crystal, symmetry, theory, remark, result
Ti3IrO, "I4/mcm, #140", DFT (r2SCAN), has imaginary modes, wavenumber of the most imaginary phonon mode -29 cm^-1; max. phonon frequency 572 cm^-1
Ge3Se4, "C2/m, #12", DFT (r2SCAN), has imaginary modes, wavenumber of the most imaginary phonon mode -50 cm^-1; max. phonon frequency 242 cm^-1
LaPt2SnSi, "P4/nmm, #129", DFT (r2SCAN), has imaginary modes, wavenumber of the most imaginary phonon mode -53 cm^-1; max. phonon frequency 367 cm^-1
4Hb-TaS2, -, r²SCAN+rVV10, has imaginary modes, wavenumber of the most imaginary phonon mode -61 cm^-1; max. phonon frequency 395 cm^-1
CrSi2-type WAl2, -, DFT (r2SCAN), has imaginary modes, wavenumber of the most imaginary phonon mode -116 cm^-1; max. phonon frequency 412 cm^-1
ZrS2, "P6_3/mmc, #194", r²SCAN+rVV10, has imaginary modes, wavenumber of the most imaginary phonon mode -18 cm^-1; max. phonon frequency 355 cm^-1
K2NHS2O6, "C2/c, #15", DFT (r2SCAN), has imaginary modes, wavenumber of the most imaginary phonon mode -401 cm^-1; max. phonon frequency 3556 cm^-1; frequency of the uppermost LO branch as q → 0 3556 cm^-1
K4MnCl6, "Im-3m, #229", r²SCAN+U+rVV10, has imaginary modes, wavenumber of the most imaginary phonon mode -36 cm^-1; max. phonon frequency 237 cm^-1; frequency of the uppermost LO branch as q → 0 237 cm^-1
BaCaCr2O8, "P-3m1, #164", DFT (r2SCAN), has imaginary modes, wavenumber of the most imaginary phonon mode -33 cm^-1; max. phonon frequency 1018 cm^-1; frequency of the uppermost LO branch as q → 0 1006 cm^-1
AuIrTe2, "R-3m, #166", r²SCAN+rVV10, has imaginary modes, wavenumber of the most imaginary phonon mode -21 cm^-1; max. phonon frequency 228 cm^-1; frequency of the uppermost LO branch as q → 0 226 cm^-1
Sc3AsO7, "C222_1, #20", DFT (r2SCAN), has imaginary modes, wavenumber of the most imaginary phonon mode -30 cm^-1; max. phonon frequency 873 cm^-1; frequency of the uppermost LO branch as q → 0 873 cm^-1